Formula; Symmetry; Theory; Result
GaC₃NH₁₂; R3m, #160; r²SCAN+rVV10; "number of 2p electrons per nitrogen atom in filled states 3.1; DOS-weighted average of E − E_VBM over occupied N 2p states -4.02 eV; number of 1s electrons per hydrogen atom in filled states 0.8; DOS-weighted average of E − E_VBM over occupied H 1s states -3.10 eV; number of 4s electrons per gallium atom in filled states 1.0; DOS-weighted average of E − E_VBM over occupied Ga 4s states -4.49 eV"
La2(HPO3)3; Pnma; r2SCAN meta-GGA; "number of 3p electrons per phosphorus atom in filled states 1.4; DOS-weighted average of E − E_VBM over occupied P 3p states -4.82 eV; number of 2p electrons per oxygen atom in filled states 4.9; DOS-weighted average of E − E_VBM over occupied O 2p states -2.21 eV"
KV₂IO₈; C2/m, #12; r2SCAN meta-GGA; "number of 2p electrons per oxygen atom in filled states 4.8; DOS-weighted average of E − E_VBM over occupied O 2p states -3.09 eV"
Y₆Rh₅Cu; Cmmm, #65; r2SCAN meta-GGA; "number of 4d electrons per yttrium atom in filled states 2.0; occupied Y 4d band centre relative to EF -2.48 eV; number of 4d electrons per rhodium atom in filled states 8.4; occupied Rh 4d band centre relative to EF -2.47 eV; number of 3d electrons per copper atom in filled states 9.7; occupied Cu 3d band centre relative to EF -3.27 eV"
ScFeGa3; Pm-3m; r2SCAN meta-GGA; "number of 3d electrons per scandium atom in filled states 2.1; occupied Sc 3d band centre relative to EF -2.32 eV; number of 3d electrons per iron atom in filled states 6.9; occupied Fe 3d band centre relative to EF -2.22 eV; number of 4s electrons per gallium atom in filled states 1.1; occupied Ga 4s band centre relative to EF -6.91 eV"
MnPdZnGa; F-43m, #216; r2SCAN meta-GGA; "number of 3d electrons per manganese atom in filled states 5.6; occupied Mn 3d band centre relative to EF -3.51 eV; number of 4d electrons per palladium atom in filled states 9.4; occupied Pd 4d band centre relative to EF -3.82 eV; number of 3d electrons per zinc atom in filled states 10; occupied Zn 3d band centre relative to EF -7.91 eV"
C₁₁H₁₀N₄; P-1, #2; r²SCAN+rVV10; "number of 2p electrons per carbon atom in filled states 2.7; DOS-weighted average of E − E_VBM over occupied C 2p states -5.12 eV; number of 1s electrons per hydrogen atom in filled states 0.7; DOS-weighted average of E − E_VBM over occupied H 1s states -6.18 eV; number of 2p electrons per nitrogen atom in filled states 3.2; DOS-weighted average of E − E_VBM over occupied N 2p states -5.16 eV"
Ba₁₄Sn₃As₁₂; R3, #146; r²SCAN+rVV10; "number of 5p electrons per barium atom in filled states 6.0; DOS-weighted average of E − E_VBM over occupied Ba 5p states -13.21 eV; number of 5s electrons per tin atom in filled states 1.5; DOS-weighted average of E − E_VBM over occupied Sn 5s states -7.20 eV; number of 5p electrons per tin atom in filled states 2.5; number of 4s electrons per arsenic atom in filled states 1.8"
CaY₁₂Co₆; Im-3, #204; r2SCAN meta-GGA; "number of 4d electrons per yttrium atom in filled states 2.1; occupied Y 4d band centre relative to EF -1.44 eV; number of 3d electrons per cobalt atom in filled states 7.9; occupied Co 3d band centre relative to EF -1.81 eV"
BaPbSi₃O₉; P-6c2, #188; r2SCAN meta-GGA; "number of 3p electrons per silicon atom in filled states 0.9; DOS-weighted average of E − E_VBM over occupied Si 3p states -4.16 eV; number of 2p electrons per oxygen atom in filled states 5.1; DOS-weighted average of E − E_VBM over occupied O 2p states -2.41 eV"
Ba₃InAlSn₂; Imm2, #44; r2SCAN meta-GGA; "number of 3p electrons per aluminum atom in filled states 2.5; occupied Al 3p band centre relative to EF -2.40 eV; number of 5s electrons per tin atom in filled states 1.5; occupied Sn 5s band centre relative to EF -7.12 eV; number of 5p electrons per tin atom in filled states 3.7; occupied Sn 5p band centre relative to EF -1.68 eV"
Rb₂AgVBr₆; C2/m, #12; r²SCAN+U+rVV10; "number of 4p electrons per bromine atom in filled states 5.5; DOS-weighted average of E − E_VBM over occupied Br 4p states -2.33 eV"
InSbO4; P21/c; r2SCAN meta-GGA; "number of 5p electrons per antimony atom in filled states 1.1; DOS-weighted average of E − E_VBM over occupied Sb 5p states -4.43 eV; number of 2p electrons per oxygen atom in filled states 5.0; DOS-weighted average of E − E_VBM over occupied O 2p states -2.14 eV"
C₁₃H₁₃CuKN₂O₃S; P-1, #2; r²SCAN+rVV10; "number of 3p electrons per sulfur atom in filled states 4.3; DOS-weighted average of E − E_VBM over occupied S 3p states -2.50 eV"
C₁₂H₂₄INaO₆; R-3, #148; r²SCAN+rVV10; "number of 5p electrons per iodine atom in filled states 5.8; DOS-weighted average of E − E_VBM over occupied I 5p states -0.07 eV"
YAgBi2; P4/nmm; r²SCAN+rVV10; "number of 6p electrons per bismuth atom in filled states 3.6; occupied Bi 6p band centre relative to EF -2.85 eV"